DFT results

SnNi2Tb2 in No. 71 / r2SCAN meta-GGA / interband ε2 (3 eV) 11 / interband ε2 (5 eV) 7.4
Ga3Fe2 in No. 139, (001) surface plane / r2SCAN meta-GGA / work function 3.97 eV
KOH·4H2O in No. 14 / r²SCAN+rVV10 / electrons per atom (filled shells, K 3p) 6.0 / band centre from the valence band top (filled shells, K 3p) -10.74 eV / electrons per atom (filled shells, O 2p) 5.1 / band centre from the valence band top (filled shells, O 2p) -2.69 eV / electrons per atom (filled shells, H 1s) 0.4 / band centre from the valence band top (filled shells, H 1s) -5.99 eV
TaLaBa2O6 in No. 14, Ta-site Ti / HSE06 hybrid DFT / transition level above valence band (-1/-2) 4.72 eV / transition level below conduction band (-1/-2) 0.37 eV
Cr2Ni9Pd in P4/mmm / r2SCAN meta-GGA / nearest neighbours (Cr–Ni) 2.49 Å / nearest neighbours (Ni–Ni) 2.50 Å / nearest neighbours (Ni–Pd) 2.52 Å
Al5Sb3Se3 in No. 25 / r2SCAN meta-GGA / refractive indices for light polarised (along a) 2.754 / refractive indices for light polarised (along b) 2.672 / refractive indices for light polarised (along c) 2.731
RuNbSi2 in No. 129 / optB86b-vdW / density of states within about 0.2 eV of the Fermi level 0.633 states/eV per atom
indium(II) sulfide in No. 139 / r2SCAN meta-GGA / field gradient Vzz (In) -22.5 ×10²¹ V/m² / field gradient's asymmetry (In) 0.00 / quadrupole coupling size (In) 419 MHz / highest NQR line (In) 69.9 MHz / field gradient Vzz (S) 2.59 ×10²¹ V/m² / field gradient's asymmetry (S) 0.00
orthorhombic osmium diboride, mobile electrons / HSE06+SOC / highest power factor over relaxation time (300 K) 0.037 ×10¹⁰ W/(m K² s) / highest power factor over relaxation time (600 K) 0.15 ×10¹⁰ W/(m K² s) / highest power factor over relaxation time (900 K) 0.36 ×10¹⁰ W/(m K² s)
C10H22MnN4O16P4 in No. 2 / r²SCAN+U+rVV10 / Curie Weiss temperature -0.18 K
copper(II) oxide in No. 15 / r²SCAN+U / bulk modulus 131 GPa
AuCuO in Cmcm / SOGGA11 / formation energy 0.12 eV per atom